First-principles data

According to B3PW91, KSbSeTe in R3m has a computed direct gap E_g,dir of 2.252 eV. At the HSE06 hybrid DFT level, ordered BeSn₀.₅Si₀.₅P₂ in I4̄ shows a computed direct gap E_g,dir of 1.910 eV. According to DFT-LDA, GeBi₄STe₆ in P3̄m1 has a computed direct gap E_g,dir of 0.250 eV. At the mTASK level, GaHg₂AgS₄ in I4̄2m shows a computed direct gap E_g,dir of 1.202 eV. According to HSE06 hybrid DFT, CrSi₂ in Fddd has a computed direct gap E_g,dir of 1.104 eV and a median of the optical transition energies of 4.171 eV. Experimentally, CrSi2 (P6222) has a smallest direct gap of 0.67 eV (optical absorption). According to rSCAN, SnPb₄STe₄ in I4/mmm has a computed direct gap E_g,dir of 0.502 eV. According to r2SCANh, Hg₃PbTeSe₃ in Cm (on the lattice of CdHg3TeSe3) has a computed direct gap E_g,dir of 1.636 eV. According to HSE06 hybrid DFT, PbGe₄S₂Se₃ in R3m has a computed direct gap E_g,dir of 0.846 eV. At the HSE06 hybrid DFT level, ordered Zn₀.₅Cd₀.₅S in I4̄2d shows a computed direct gap E_g,dir of 2.620 eV. According to HSE06 hybrid DFT, the (100) surface of CdZn2O3 in I-4m2 (8.3 Å film) has a computed direct gap E_g,dir of 2.059 eV. According to SCAN, Al₂GaSc₃N₆ in Cm (+1.6% uniaxial strain along [001], other dimensions held) has a computed direct gap E_g,dir of 3.108 eV. At the evGW0@r2SCAN level, C6H10O6 in C2 (at 4 GPa) shows a computed direct gap E_g,dir of 8.129 eV.